According to LAK, Ba16Sr16Mg15SiP32 (space group #8) has a magnetic moment per formula unit of 0.00 μB.
According to WC, MoAg6 (space group #225) (remark: another spin order may be lower) has a magnetic moment per formula unit of 4.00 μB.
At the HSE06+D3 level, Cd(OH)Cl (space group #186) shows a magnetic moment per formula unit of 0.00 μB.
According to r²SCAN, Cu2Ge2O5 (space group #65) has a magnetic moment per formula unit of 0.00 μB.
According to r²SCAN, Na2BaW2O8 (space group #148) has a magnetic moment per formula unit of 0.00 μB.
According to r²SCAN+rVV10, Zr5P3Te4 (space group #164) has a magnetic moment per formula unit of 0.00 μB.
According to r²SCAN+rVV10, LiAgNpCl6 (space group #163) has a magnetic moment per formula unit of 0.00 μB.
According to SCAN+rVV10, VPd2Al (space group #225) (remark: not the ground state) has a magnetic moment per formula unit of 2.28 μB.
At the r²SCAN+D4 level, alpha-As2Te3 (space group C2/m) shows a magnetic moment per formula unit of 0.00 μB.
At the GGA-PBEsol level, Mn2TiS4 (space group #8) (remark: other calculations of this phase find no net moment) shows a magnetic moment per formula unit of 2.42 μB.
At the GGA-PBEsol level, HfTi36Si17N18 (space group #187) shows a magnetic moment per formula unit of 0.00 μB.
According to GGA-PBE, Li2MgSiO4 (space group #7) has a magnetic moment per formula unit of 0.00 μB.
According to GGA-PBE, Li4Tl2BiSb (space group #166) has a magnetic moment per formula unit of 0.00 μB.
According to r²SCAN+rVV10, PaOCl (space group #12) has a magnetic moment per formula unit of 0.00 μB.
According to GGA-PBEsol, Ti2NbVO8 (space group #35) (remark: another spin order may be lower) has a magnetic moment per formula unit of 1.97 μB.
At the BEEF-vdW level, MnFe4PtNi4 (space group #99) (remark: another spin order may be lower) shows a magnetic moment per formula unit of 15.44 μB.
According to HSE, YMnC2 (space group #194) (remark: other calculations of this phase find no net moment) has a magnetic moment per formula unit of 3.09 μB.
At the GGA-PBEsol level, La4Ir6O19 (space group I23) (remark: the magnetic order is undecided) shows a magnetic moment per formula unit of 0.59 μB.
At the r²SCAN level, V2CN (space group R-3m) shows a magnetic moment per formula unit of 0.00 μB.
At the r²SCAN level, SrAgAuGe (space group #139) shows a magnetic moment per formula unit of 0.00 μB.
At the r²SCAN level, K2LaIO6 (space group #225) shows a magnetic moment per formula unit of 0.00 μB.
According to HSEsol, PbMg8Hg8Cd15Se32 (space group P-4) has a magnetic moment per formula unit of 0.00 μB.
At the BEEF-vdW level, Mn2Co2Al7 (space group #12) (remark: other calculations of this phase find no net moment) shows a magnetic moment per formula unit of 3.93 μB.
According to r²SCAN, Rh3SnH (space group #221) has a magnetic moment per formula unit of 0.00 μB.